Computed values

| crystal | space group | case | functional | remark | result |
|---|---|---|---|---|---|
| Cu$_2$CdSiSeTe$_3$ | Cm | -3% [100] uniaxial strain | DFT-HSE06 | - | computed direct band gap 1.288 eV; strain-induced change in total energy 5.029 meV/atom; uniaxial stress (tension positive) -2.005 GPa |
| Sr$_3$CdO$_4$ (strontium cadmium oxide) | Pm$\bar{3}$m | - | DFT-r2SCAN | - | computed E$_g$ 1.15 eV |
| Ca$_2$CI | P2/m | - | r2SCAN+rVV10 | - | total DOS at the Fermi energy calculated with SOC 0.47 per eV per atom |
| MgMnP (magnesium manganese phosphide) | P4/nmm | Ag$_{\mathrm{Mg}}$ center, sublattice concentration 1/8 | PBEsol+DMFT | - | largest long-lived d-shell local moment in the paramagnetic state 2.414 μ_B; highest instantaneous on-site magnetic moment of the d electrons 2.869 μ_B |
| pyroxene CaCoGe$_2$O$_6$ | - | at a temperature of 300 K | r2SCAN+U | - | median free path of the heat carriers 24 nm; median heat-carrier speed 3.1 km/s; median lifetime of heat-carrying phonons 7.4 ps |
| ZrSe$_2$/PdS$_2$ bilayer | - | - | r2SCAN+rVV10 | - | interfacial binding energy (E$_b$) 14.9 meV/Å²; d$_{int}$ 3.24 Å; interface dipole barrier 0.105 eV |
| TiCr2AlC2 | P63/mmc | -1% uniaxial strain along [0001] | DFT-PBEsol | - | net spin moment 0.25 μ_B/atom |
| TiGe$_2$O$_6$ | C2/c | Ti$_{\mathrm{i}}$ center | r2SCAN with HSE06 band edges | further charges may be stable | PL FWHM (300 K, electron capture, initial charge +4) 0.58 eV |
| intermetallic HfNb$_{11}$ | Cmmm | (010) slab, 7.0-Å-thick slab | AM05 | - | mean density of states in a window of roughly ±0.2 eV centred on E$_F$ 1.433 states/eV per atom |
| LiCdWF$_8$ (lithium cadmium tungsten fluoride) | I$\bar{4}$ | - | DFT-HSE06 | - | maximum magnitude of the atomic-sphere moment μ(W) 0.50 μ_B |
| InAlSb2 | P-4m2 | Sb on Al's site | DFT-HSE06 | - | double donor level (+2/+1) above E$_v$ 0.34 eV; double donor level (+2/+1) below E$_c$ 0.92 eV; donor level (+1/0) above E$_v$ 0.71 eV; donor level (+1/0) below E$_c$ 0.55 eV |
| Y$_4$Si$_3$S$_{12}$ | P2$_1$/c | - | DFT-r2SCAN | - | formation energy -1.63 eV per atom |